Sc6ReO12 (R-3) by r2SCAN -> conventional cell volume (hexagonal axes) 644.5 Å³, number of formula units Z 3
C14H8O2 (P21/c) by PET-OMat-S+D3(BJ) (machine-learned potential) (remark: doubtful: it relaxed to a cell whose proportions differ from the given one's by over 8%) -> conventional cell volume 450.1 Å³, number of atoms in the cell 48
TaMo8 (I4/mmm) by r2SCAN -> conventional cell volume (18 atoms) 285.8 Å³
Sr3P3O10Cl (Pnma) by r2SCAN -> conventional cell volume 1000 Å³, number of formula units Z 4